Computed values

| crystal | symmetry | functional | dν/dP of the highest-wavenumber mode [cm-1/GPa] | Gruneisen parameter of the highest phonon mode | lowest mode gamma of vibrations at 50 cm-1 or higher | K [GPa] |
|---|---|---|---|---|---|---|
| TaMnIrAl | F4̄3m, No. 216 | DFT (r2SCAN) | 2.3 | 1.81 | 1.73 | 253 |